DFT results

## magnesium indium gallium oxide Mg3InGaO6 (R3m, rhombohedral)
r2SCAN meta-GGA results
root-mean-square displacement of oxygen along the c axis at 298 K: 0.077 Å
root mean square atomic displacement (O, ⊥ c, 298 K): 0.076 Å

## As9Ga3La6Pt2Rh10 (C2, monoclinic), middle impurity pair
HSE06 hybrid DFT results
remark: doubtful: it includes the strain energy of another functional's geometry
E_int of the pair (< 0 for attraction): -0.351 eV